DFT results

| Crystal | Space group | Theory | Lightness in the CIE L*a*b* color space | Redness (a*) | CIELAB b* | C* (CIELAB color) |
|---|---|---|---|---|---|---|
| orthorhombic CuNi2Sr2 | Immm, #71 | DFT (r2SCAN) | 76 | 1 | 1 | 1 |
| orthorhombic Ag3La3Pd | Imm2, #44 | DFT (r2SCAN) | 75 | 0.00 | 5 | 5 |
| CaNb3Se6 | P63/mcm | DFT (r2SCAN) | 69 | -3 | 1 | 3 |
| Y2IrPd | P4/mmm | DFT (r2SCAN) | 75 | 3 | 15 | 15 |
| monoclinic Ga3La3Pt8 | C2/m, #12 | DFT (r2SCAN) | 78 | 2 | 2 | 3 |
| orthorhombic AgZn5 | Amm2, #38 | DFT (r2SCAN) | 88 | 0.00 | -4 | 4 |
| D03 Mg3Tb | - | DFT (r2SCAN) | 81 | -7 | 7 | 10 |
| Ti6TaNb2 | Ibam | DFT (r2SCAN) | 82 | -1 | 3 | 3 |
| Ag7Zn3Ga2 | Fmmm | DFT (r2SCAN) | 92 | 0.00 | 0.00 | 0.00 |
| tetragonal AlZn2 | I4/mmm, #139 | DFT (r2SCAN) | 90 | 4 | -6 | 7 |
| rhombohedral Cu4P10Si | R3m, #160 | DFT (r2SCAN) | 71 | 0.00 | 1 | 1 |
| tetragonal Au3Ba2PdSn4 | P-4m2, #115 | DFT (r2SCAN) | 77 | 2 | 5 | 5 |